DFT results

Formula  Space group  Case  Functional  Remark  Result
CoTiSi  P-62m  cadmium incorporated on the titanium sublattice, 1-in-9 replacement  rev-vdW-DF2  doubtful: the average over energy may be far from the value at the Fermi level itself, and can even change the other way  density of states within about 0.4 eV of the Fermi level 0.740 states/eV per atom
Rh<sub>4</sub>Cr  I4/m  +0.5% uniaxial deformation along [100]  r2SCAN  -  density of states within about 0.2 eV of the Fermi level 0.955 states/eV per atom; spin polarisation near the Fermi level 24.26 %; largest spin moment on one atom 2.862 μB; energy relative to the unstrained cell 0.314 meV/atom; uniaxial stress, positive in tension 1.465 GPa
Zn<sub>3</sub>AgCa<sub>2</sub>  Fmmm  -  r2SCAN  -  reflectance (450 nm) 73 %; reflectance (550 nm) 68 %; reflectance (633 nm) 66 %; reflectance (650 nm) 67 %
Im-3m Nb(110) on Cm B4C(010)  -  -  r2SCAN+rVV10  -  shortest distance across 2.15 Å
AuCa<sub>2</sub>Sb  Fm-3m  antimony vacancy defect  r2SCAN+rVV10 with HSE06 band edges  -  unpaired electrons (charge +1) 0.00; unpaired electrons (charge 0) 1
ordered InSb<sub>0.5</sub>P<sub>0.5</sub>  I-42d  -  r2SCAN+rVV10  -  net moment 0.00 μB per atom
CeAl<sub>2</sub>CmO<sub>6</sub>  Imm2  -  r2SCAN+U shifted to the HSE06 gap  -  refractive index at 589 nm (along a) 2.02; refractive index at 589 nm (along b) 2.01; refractive index at 589 nm (along c) 2.04
SnBaS<sub>2</sub>  P2<sub>1</sub>/c  conduction-band electrons  r2SCAN with spin–orbit coupling  -  Seebeck coefficient at 600 K (doping 1e+18 per cm³) -620 μV/K; Seebeck coefficient at 600 K (doping 1e+19 per cm³) -423 μV/K; Seebeck coefficient at 600 K (doping 1e+20 per cm³) -235 μV/K; Seebeck coefficient at 600 K (doping 1e+21 per cm³) -84 μV/K
AcPO  Cmcm  -  r2SCAN  -  states at Fermi level with spin-orbit coupling 0.20 per eV per atom
GaY<sub>5</sub>S<sub>9</sub>  P-1  -  HSE06  -  calculated least direct gap 2.85 eV; calculated band gap with spin-orbit coupling 2.81 eV
GaCaH<sub>5</sub>  P2<sub>1</sub>  -  r2SCAN  -  lowest optical phonon at the zone centre (negative if imaginary) 66.41 cm⁻¹; mean electronic relative permittivity 4.333; long-wavelength refractive index (mean over directions) 2.082
TlCoSi  P2<sub>1</sub>/m  -  LDA  without LO-TO splitting  top optical phonon 416 cm⁻¹
film of cubic LaSn<sub>3</sub>(110) on tetragonal CdGeAs<sub>2</sub>(110)  -  -  r2SCAN+rVV10  -  shortest distance across 2.79 Å; interface dipole -1.45 eV
PtPd<sub>3</sub>LaB  P6/mmm  -  r2SCAN  -  interband ε2 (0.5 eV) 46; interband ε2 (0.75 eV) 30; interband ε2 (1 eV) 29; interband ε2 (1.25 eV) 34; interband ε2 (1.5 eV) 28; interband ε2 (2 eV) 22
Ga<sub>5</sub>InB<sub>2</sub>As<sub>8</sub>  R3m  -  MACE-MPA-0 (machine-learned potential)  -  lowest optical phonon at the zone centre (negative if imaginary) 27.69 cm⁻¹
Ta on c-BN(001)  -  -  r2SCAN with HSE06 band edges  this method failed its lab check  electron barrier 2.87 eV; hole barrier 2.91 eV